Simulation summary

Q: What does PET-OMat-S (machine-learned potential) give for neutral In on the As site (site 2 of 3) in In₆As₅Sb in P-1 (24-atom cell, from the pure elements)?
A: The formation energy E_f is 0.23 eV.

Q: What does r²SCAN give for the neutral La vacancy in LaBiO₄ in P2₁/c (La-rich)?
A: The formation energy E_f is 13.86 eV.

Q: What does GGA-PBEsol give for the neutral Cl vacancy in ordered InCl₀.₂₅I₀.₇₅ in Cmmm (32-atom cell, from the pure elements) (remark: doubtful: the cell's symmetry or starting geometry may have kept it from a lower structure)?
A: The formation energy E_f is 2.67 eV.

Task: estimate the r²SCAN result for the neutral O vacancy in infinite-layer NdNiO₂ (O-rich).
Answer: formation energy E_f 4.85 eV

Task: estimate the r2SCAN+rVV10 result for the neutral Pd vacancy (9-fold site) in pašavaite (Pd₃Pb₂Te₂) (28-atom cell, from the pure elements) (remark: doubtful: it includes the strain energy of another functional's geometry).
Answer: formation energy E_f 0.98 eV

Task: estimate the rVV10 result for neutral Ta on the Nb site in TaNb₂WS₈ in Imm2 (24-atom cell, from the pure elements) (remark: doubtful: the cells may differ in a second way, such as a distortion that only some of them made, so their differences needn't come from the stated change).
Answer: formation energy E_f 0.01 eV

Q: What does HSE give for the neutral Hf vacancy (12-fold site) in Hf₅Se₄ in I4/m (27-atom cell, Hf-rich) (remark: doubtful: it includes the strain energy of another functional's geometry)?
A: The formation energy E_f is 1.35 eV.

Task: estimate the r²SCAN result for neutral In on the Ga site in MgIn₄Ga₄ in I4/mmm (27-atom cell, from the pure elements).
Answer: formation energy E_f -0.21 eV

Task: estimate the HSE result for the neutral Zn vacancy (next to 2 S and 2 Se) in ordered ZnS₀.₂₅Se₀.₅Te₀.₂₅ in Amm2 (32-atom cell, from the pure elements) (remark: doubtful: it includes the strain energy of another functional's geometry).
Answer: formation energy E_f 3.77 eV

Q: What does MS-B86bl give for a neutral W vacancy in TiW2NbSe8 in P-6m2 (36-atom cell, from the pure elements) (remark: doubtful: it includes the strain energy of another functional's geometry)?
A: The formation energy E_f is 4.86 eV.

Task: estimate the r2SCAN+SOC result for the neutral Mg vacancy in MgAu₅Cu₄ in P4/mmm (40-atom cell, from the pure elements) (remark: doubtful: it includes the strain energy of another functional's geometry).
Answer: formation energy E_f 2.01 eV

Task: estimate the GGA-PBEsol result for a neutral Co vacancy in Fe9Co2Pt in P4/mmm (24-atom cell, from the pure elements).
Answer: formation energy E_f 2.05 eV

Q: What does r²SCAN give for the neutral N vacancy in BaBe₂N₂ in I4/mcm (N-rich)?
A: The formation energy E_f is 3.98 eV.

Q: What does r²SCAN give for the neutral N vacancy (site 2 of 3) in anti-B-sesquioxide-type magnesium nitride (45-atom cell, Mg-rich)?
A: The formation energy E_f is 2.24 eV.

Task: estimate the GGA-PBEsol result for the neutral Al vacancy (site 2 of 2) in Lu₃AlO₆ in R-3 (40-atom cell, from the pure elements).
Answer: formation energy E_f 12.11 eV

Q: What does HSE give for neutral Nb on the Ir site in Nb₂IrRh in P4/mmm (32-atom cell, from the pure elements) (remark: doubtful: it includes the strain energy of another functional's geometry)?
A: The formation energy E_f is 1.61 eV.

Q: What does DFT-LDA give for a neutral Se vacancy in Sc4AuSeS2 in P2/m (32-atom cell, from the pure elements) (remark: doubtful: it includes the strain energy of another functional's geometry)?
A: The formation energy E_f is 4.32 eV.

Task: estimate the GGA-PBEsol result for the neutral Pb vacancy in Pb₂CdS₃ in P-3m1 (24-atom cell, from the pure elements).
Answer: formation energy E_f 2.27 eV

Q: What does HSE give for the neutral O vacancy in Lu₂TiO₅ in Cmcm (O-rich)?
A: The formation energy E_f is 5.58 eV.

Q: What does GGA-PBEsol give for a neutral Co-on-Ni antisite in Zr4CoNi in I422 (24-atom cell, from the pure elements)?
A: The formation energy E_f is 0.19 eV.

Q: What does HSE give for the neutral C vacancy in CrMn₂C in Cmcm (24-atom cell, from the pure elements) (remark: doubtful: it includes the strain energy of another functional's geometry)?
A: The formation energy E_f is 0.79 eV.

Q: What does GGA-PBEsol give for a neutral La-on-Ti antisite in LaTi2Rh2 in I4/mmm (25-atom cell, from the pure elements)?
A: The formation energy E_f is 1.41 eV.

Task: estimate the r2SCAN+SOC result for neutral Ag on the Sn site (site 1 of 2) in Ag₁₂GaSn₃ in P4/mmm (32-atom cell, from the pure elements) (remark: doubtful: it includes the strain energy of another functional's geometry).
Answer: formation energy E_f -0.09 eV

Q: What does GGA-PBEsol give for a neutral Zn vacancy (4-fold site) in Sr2Pd2Zn3 in C2/m (28-atom cell, from the pure elements)?
A: The formation energy E_f is 1.53 eV.

Task: estimate the HSE result for neutral Se on the Te site in WSeTe in Pmmn (24-atom cell, from the pure elements) (remark: doubtful: it includes the strain energy of another functional's geometry).
Answer: formation energy E_f -0.71 eV

Q: What does SCAN+rVV10 give for the neutral S vacancy (next to 1 Nb and 2 Ta) in Ta₂NbMoS₈ in Pmm2 (24-atom cell, from the pure elements) (remark: doubtful: it includes the strain energy of another functional's geometry)?
A: The formation energy E_f is 2.60 eV.

Q: What does MACE-MPA-0+D3(BJ) (machine-learned potential) give for the neutral Zn vacancy in Ba₂Zn₂AsSbF₂ in P4mm (32-atom cell, from the pure elements)?
A: The formation energy E_f is 1.53 eV.

Task: estimate the r²SCAN result for the neutral Se vacancy in monoclinic NiCo₂Se₄ in C2/m (site 4i at 0.13 0 0.46, Se-rich).
Answer: formation energy E_f 1.76 eV

Task: estimate the BEEF-vdW result for neutral Co on the Cu site (next to 5 Al, 2 Co and 4 Cu) in CoCu₅Al₄ in C2/m (30-atom cell, from the pure elements) (remark: doubtful: it includes the strain energy of another functional's geometry).
Answer: formation energy E_f -0.21 eV

Task: estimate the MS1 result for a neutral O vacancy (site 3 of 3) in SrCaAl4O8 in Imm2 (42-atom cell, from the pure elements) (remark: doubtful: it includes the strain energy of another functional's geometry).
Answer: formation energy E_f 6.22 eV

Task: estimate the GGA-PBEsol result for the neutral Pt vacancy (8-fold site) in CaCu5-type SrPt₅ (36-atom cell, Sr-rich).
Answer: formation energy E_f 1.50 eV

Q: What does GGA-PBEsol give for a neutral native Cd interstitial in ilmenite cadmium metastannate (40-atom cell, from the pure elements) (remark: doubtful: the cell, or its vacuum, may be too small for this result)?
A: The formation energy E_f is 2.50 eV.